Ag₂₄NbSb₇S₃₂ in Cm / r2SCANh / net magnetic moment μ: 0.0 μB per atom
Mn2SbAs in P-6m2 / r²SCAN / net magnetic moment μ: 1.9 μB per atom
MgTaCo₂ in P4/mmm / r²SCAN / net magnetic moment μ: 0.0 μB per atom
InTiTe₂ in P4/mmm / SCAN / net magnetic moment μ: 0.5 μB per atom
La₅YSc₄Al₅SiO₂₃N in P1 / HSE06 / net magnetic moment μ: 0.0 μB per atom
AlVNb₂O₈ in Cm, AFM, alternating (110) planes / HSE06 / net magnetic moment μ: 0.0 μB per atom
La₄Ru₃ in C2/m / r²SCAN / net magnetic moment μ: 0.0 μB per atom
NiGaF5 in P21212 / r2SCAN+U / net magnetic moment μ: 0.0 μB per atom
Cu3Au-type Ni₃In, -1% axial strain in the [110] direction / r2SCAN-L / net magnetic moment μ: 0.2 μB per atom
AgAtCl₅ in P1̄ / r2SCAN+rVV10 / net magnetic moment μ: 0.0 μB per atom
Ba₂TbNbO₆ in I4/m, (100) facet, d_slab = 11.9 Å / HSE06 / net magnetic moment μ: 0.6 μB per atom
Ti₆RhIr₅ in C2/m / r²SCAN / net magnetic moment μ: 0.0 μB per atom